Simulation summary

compound	space group	theory	unit cell volume (hexagonal axes) [Å³]	number of atoms in the cell
hafnium vanadium chromium carbide HfV2CrC4	R3m	SevenNet-l3i5 (machine-learned potential)	231.9	24